We ran hybrid DFT (HSE06) on Mg3Cu2In in P4/mmm (on the lattice of Mg3Au2In) and found that its lowest optical phonon at the zone centre (negative if imaginary) is 67.91 cm⁻¹.
We ran vdW-DF-cx on orthorhombic HgO (+1.12% [100]/[001] shear strain) (remark: doubtful: it relaxed to a cell whose proportions differ from the given one's by over 8%) and found that its lowest optical phonon at the zone centre (negative if imaginary) is 41.05 cm⁻¹.
We ran DFT (PBEsol) on the nickel aluminum boride Ni8Al3B in P422 and found that its lowest optical phonon at the zone centre (negative if imaginary) is 64.52 cm⁻¹.
When BaCa4Cd intermetallic in P4/mmm (+3% isotropic strain within the (001) plane) is calculated with DFT (r2SCAN), the lowest optical phonon at the zone centre (negative if imaginary) is 39.94 cm⁻¹.
When Mg2PtPd intermetallic in P4/mmm is calculated with hybrid DFT (HSE06), the lowest optical phonon at the zone centre (negative if imaginary) is 91.97 cm⁻¹.
We ran hybrid DFT (HSE06) on Li3PO4 in I-42m and found that its lowest optical phonon at the zone centre (negative if imaginary) is 251.7 cm⁻¹.
When Ga4BSb5 in R3m is calculated with SevenNet-0 (machine-learned potential), the lowest optical phonon at the zone centre (negative if imaginary) is 26.84 cm⁻¹.
When FeBi2 intermetallic in Pnnm is calculated with DFT (r2SCAN), the lowest optical phonon at the zone centre (negative if imaginary) is 50.78 cm⁻¹.
We ran DFT (r2SCAN) on GaAlP2 in R3m and found that its lowest optical phonon at the zone centre (negative if imaginary) is 74.18 cm⁻¹.
We ran DFT (r2SCAN) on In5AlP4Sb2 in P3m1 (+1.5% uniaxial strain along [1-100]) and found that its lowest optical phonon at the zone centre (negative if imaginary) is 26.75 cm⁻¹.
We ran r²SCAN+rVV10 on W2Se3Te in P3m1 (biaxially strained by +3% in the (0001) plane, cell otherwise fixed) and found that its lowest optical phonon at the zone centre (negative if imaginary) is 19.07 cm⁻¹.
We ran r²SCAN+D3(BJ) on the tungsten vanadium sulfide WV3S8 in P-6m2 (using the WMo3S8 cell parameters) and found that its lowest optical phonon at the zone centre (negative if imaginary) is 17.27 cm⁻¹.